DFT results

When Ra3PoSe2 in P-3m1 is calculated with r2SCAN+rVV10, the energy separation ΔE to the next valence band is 0.00 eV.

We ran HSE12s on the Heusler SnNi$_2$Nb(110) surface (8.7 Å film) and found that its vacuum work function is 4.58 eV.

We ran hybrid DFT (HSE06) on BaCaHfSnO6 in F-43m and found that its calculated bandgap is 5.55 eV.

We ran r2SCAN+rVV10 on InBiNa$_2$I$_6$ in R3 and found that its ⟨V$_{Bader}$⟩(Na) is 10.2 Å^3, its ⟨V$_{Bader}$⟩(Bi) is 24.9 Å^3, its ⟨V$_{Bader}$⟩(In) is 30.9 Å^3 and its ⟨V$_{Bader}$⟩(I) is 53.5 Å^3.

When In$_2$BaSb$_2$ in P6$_3$/mmc is calculated with r2SCAN+rVV10, the g(E$_F$) is 0.002 per eV per atom.

We ran r2SCAN+U+rVV10 shifted to the HSE06 gap on ordered Hf$_{0.5}$Ti$_{0.5}$Cl$_3$ in P-31c and found that its RI (long-wavelength limit) is 1.95, its ε$_∞$ is 3.80, its real part of the complex refractive index at 589 nm is 2.17, its birefringence Δn at long wavelengths is 0.108, its birefringence (λ = 589 nm) is 0.391 and its E$_{onset}$ (direct absorption, α = 1/μm) is 2.07 eV.

We ran r2SCAN+U on a neutral Cr vacancy in Cr2(PO4)(P2O7) in C2/c (Cr-rich) and found that its unrelaxed E$_{form}$ is 11.83 eV and its ΔM$_{net}$ is -4 μB.

We ran DFT (r2SCAN) on Al$_2$Pt$_4$Y$_3$ in C2/m and found that its absorptive part of the interband relative permittivity at 0.5 eV is 75, its absorptive part of the interband relative permittivity at 0.75 eV is 53, its absorptive part of the interband relative permittivity at 1 eV is 39, its absorptive part of the interband relative permittivity at 1.25 eV is 23, its absorptive part of the interband relative permittivity at 1.5 eV is 15 and its absorptive part of the interband relative permittivity at 2 eV is 11.

We ran DFT (r2SCAN) on Y$_8$P$_4$S$_3$ in C2/m and found that its absorptive part of the interband relative permittivity at 3 eV is 5.2 and its absorptive part of the interband relative permittivity at 5 eV is 6.8.

When V9O17 in P-1 is calculated with r2SCAN+U, the d(log moment)/d(log volume) is 0.37 and the bulk modulus −V(∂P/∂V) is 213 GPa.

We ran N12-SX on Ir$_2$NbTiSiGe in P3m1 (1 + 1 superlattice) and found that its calculated bandgap is 0.00 eV.

When Ir$_3$NiZr$_2$Si$_4$ in P-4m2 is calculated with DFT (r2SCAN), the absorptive part of the interband relative permittivity at 0.5 eV is 59, the absorptive part of the interband relative permittivity at 0.75 eV is 38, the absorptive part of the interband relative permittivity at 1 eV is 27, the absorptive part of the interband relative permittivity at 1.25 eV is 26, the absorptive part of the interband relative permittivity at 1.5 eV is 24 and the absorptive part of the interband relative permittivity at 2 eV is 17.

When CrInCu$_2$O$_4$ in P-3m1 (at 600 K) is calculated with r2SCAN+U, the phonon frequency below which 50% of the heat is carried is 62 cm⁻¹ and the phonon frequency below which 90% of the heat is carried is 209 cm⁻¹.

When magnesium tetraphosphide (MgP$_4$) in P2$_1$/c is calculated with evGW0, the calculated bandgap is 1.46 eV.

When a vanadium-on-Sc antisite in zircon-type scandium vanadate in I4$_1$/amd is calculated with DD-RSH-CAM (remark: further charges may be stable), the zero-phonon line for electron capture in charge state +1 is 3.74 eV, the E$_{rel}$ (e⁻ capture at q = +1) is 1.07 eV, the average phonon energy for electron capture in charge state +1 is 97 meV, the classical ΔE$_b$ for nonradiative electron capture at charge +1 is 1.66 eV, the luminescence peak if a centre of charge +1 captures an electron radiatively is 2.67 eV and the emission linewidth at 300 K for electron capture by the +1 charge state is 0.78 eV.

We ran DFT (r2SCAN) on CaIn2O4 in Fd-3m (on the lattice of CaY2O4) and found that its lowest optical-branch frequency at the BZ center (negative for an imaginary mode) is 97.80 cm⁻¹, its mean high-frequency relative permittivity is 3.856, its mean long-wavelength refractive index is 1.964 and its refractive index difference n$_e$ − n$_o$ is 0.000.